Calculated properties

Within Boltzmann equation in PET-MAD, on a structure that the potential relaxed and DFT didn't, Ni5 Sn4 Zr4 (space group P6_3mc) (temperature: 300) is found to have a ratio of coherences' conductivity κC to total lattice thermal conductivity at 300 K (Boltzmann equation, machine-learned force field) of 26.01 %, a 4ph share of the total scattering rate of heat-carrying phonons at 300 K (phonon BTE with an ML potential) of 8.8 %, a phonon mean free path at 50% cumulative lattice thermal conductivity at 300 K (BTE, machine-learning potential) of 14.6 nm, an a-axis lattice thermal conductivity at 300 K (BTE, machine-learned potential) of 1.50 W m-1 K-1, a MLIP-based phonon thermal conductivity in the b direction at 300 K from Boltzmann transport theory of 1.50 W m-1 K-1 and a κL,c(300 K) from MLIP + phonon BTE of 1.61 W m-1 K-1.